Computed values

Compound  Space group  Functional  Highest mode slope [cm-1/GPa]  Highest mode Gruneisen parameter  Bulk modulus [GPa]
Be<sub>2</sub>Ru  P6<sub>3</sub>/mmc, no. 194  r2SCAN  5.0  1.29  208